Computed values

At the PET-OMat level, CaHo3C (Pm-3m, No. 221) shows a thermal pressure coefficient at room temperature from a machine-learning potential of 2.80 MPa/K.
According to PET-OMAD, CsCaOs4P4 (P4/mmm, No. 123) has a thermal pressure coefficient at room temperature from a machine-learning potential of 2.14 MPa/K.
According to PET-OMat, Ho3MgC (Pm-3m, No. 221) has a thermal pressure coefficient at room temperature from a machine-learning potential of 1.69 MPa/K.
According to PET-MAD, PaOsSb (F-43m, No. 216) has a thermal pressure coefficient at room temperature from a machine-learning potential of 3.22 MPa/K.